DFT results

Crystal  Symmetry  Method  Remark  Result
Ca1 Cu1 O7 P2  P2_1/c  r2SCAN+U  -  net magnetic moment 0.00 μB per formula unit
Li1 Ni8 O9  R-3  r²SCAN  -  total spin moment per formula unit 0.00 μB
Fe5 O12 Tb3  Ia-3d  HSE06+D3  4f moments left out  total magnetic moment 5.0 μB/formula unit
Hf1 Mo1 Nb1 S6  R3  r2SCAN+SOC  not the ground state  net moment m per formula unit 2.53 μ_B
Al2 As2 Ba2 La8 O3  I4/mmm  r2SCAN+rVV10  -  total magnetic moment per formula unit 0.00 μB
Br4 P2 S1 Te1  P1  r2SCAN+D4  -  net moment 0.00 μB/formula unit
NaNiO2  P21/c  r²SCAN  other calculations of this phase find no net moment  total spin moment per formula unit 1.0 μB
B2 Be3 O6  I-43m  r²SCAN  -  total magnetic moment 0.00 μB per formula unit
K1 Nd1 S2  R-3m  PBEsol  other calculations of this phase find no net moment  magnetic moment 3.0 μB per formula unit
antiperovskite Co3CuN  -  PBEsol  -  net magnetic moment 3.87 μB/formula unit
Co2 Ni1 Pd6  Fmmm  r²SCAN  -  total spin moment 7.01 μB/formula unit
As2 Mg1 O6  P-31m  r²SCAN  -  magnetic moment per formula unit 0.00 μB
Cd1 Cs1 P1  P4/nmm  PBE  -  magnetic moment per formula unit 0.00 μB
Np1 Rb3 Sn2 Te6  C2/m  r2SCAN+rVV10  -  magnetic moment per formula unit 0.00 μB
Ba1 O6 Os2  Fm-3m  r²SCAN  -  net moment 0.00 μB/formula unit
La3YO  Pm-3m  r2SCAN+rVV10  -  total magnetic moment per formula unit 0.00 μB